- Mg5ZnIn4 intermetallic (space group P4/mmm): DFT-r2SCAN C_abs/V of a small sphere in water (400–700 nm) 5.9 μm²/μm³, C_abs/V of a small sphere in water (700–1350 nm) 2.3 μm²/μm³
- magnesium cadmium oxide MgCd2O3 (space group Cc): r2SCAN+SOC (remark: The undoped crystal's own electrons and holes change the coefficient by 10 μV/K or more up to 10¹⁸ per cm³ at 900 K, and the second set's often at heavier doping and lower temperature too. Those values hang on the gap, and on giving electrons and holes the same relaxation time. r2SCAN usually makes a gap too narrow. HSE06 gives these bands a gap of 2.01 eV) thermoelectric power of the undoped crystal at 600 K -751 μV K⁻¹, thermoelectric power of the undoped crystal at 900 K -501 μV K⁻¹
- C34H42Si4 (space group P-1): r2SCAN+rVV10 E_form -0.03 eV atom⁻¹
- Rb2PoTe3O12 (space group R-3m): DFT-r2SCAN electron effective mass in the ab plane 0.74 m0, effective mass of electrons along the crystallographic c axis 1.0 m0
- indium bismuth antimonide In2BiSb (space group I-42d), (110) surface plane: r2SCAN+rVV10 specific surface energy 0.48 J/m²
- MgPt9In2 intermetallic (space group P4/mmm): DFT-r2SCAN real permittivity ε′ at 633 nm 2.6, ε″(633 nm) 39
- BiGaTeO6 (space group P312), free carriers (electrons): r2SCAN+SOC peak τ-scaled power factor σS²/τ at 300 K 5.1 ×10¹⁰ W/(m K² s), peak τ-scaled power factor σS²/τ at 600 K 16 ×10¹⁰ W/(m K² s), peak τ-scaled power factor σS²/τ at 900 K 28 ×10¹⁰ W/(m K² s)
- amorphous WO3, F on O's site, mean over sites: DFT-HSE06 (remark: this method missed its lab check; a learned potential made the glass) unrelaxed charge transition level from E_VBM, 0 → +1 in the 0 geometry 2.45 eV, vertical charge transition level below the CBM, charge 0 to +1 1.34 eV